Crystal  Symmetry  Case  Theory  Longitudinal modulus, as AMSET was given it [GPa]
monoclinic Cu2ZnGeTeS3  Cm  -  strained cells' stresses (r2SCAN)  117
monoclinic thallium copper hafnium sulfide (Tl2Cu2HfS4)  C2/m  -  strained cells' stresses (r2SCAN)  80
monoclinic scandium indium sulfide (Sc3InS6)  C2/c  temperature: 600, bands: hse06, carriers: holes, doping: 19  strained cells' stresses (r2SCAN+rVV10)  108
ternary skutterudite Ge3Ir2S3  R-3  -  strained cells' stresses (r2SCAN)  250
KSnSb  P63mc  temperature: 600, bands: hse06, carriers: electrons, doping: 19  strained cells' stresses (r2SCAN)  44
Mg2SeS  R-3m  temperature: 600, bands: hse06, carriers: electrons, doping: 19  strained cells' stresses (r2SCAN+rVV10)  144
rhombohedral zinc indium selenide (Zn3In2Se6)  R3  -  strained cells' stresses (r2SCAN)  73
rhombohedral intermetallic YNbNi2Sn2  R3m  -  strained cells' stresses (r2SCAN)  206
orthorhombic calcium indium antimonide (Ca5In2Sb6)  Pbam  temperature: 600, carriers: electrons, doping: 19  strained cells' stresses (r2SCAN+rVV10)  74
orthorhombic mercury sulfide (HgS)  Pnma  temperature: 900, carriers: electrons, doping: 19  strained cells' stresses (r2SCAN+rVV10)  43
trigonal Sn2GeTe3  P3m1  temperature: 600, bands: hse06, carriers: electrons, doping: 19  strained cells' stresses (r2SCAN+rVV10)  67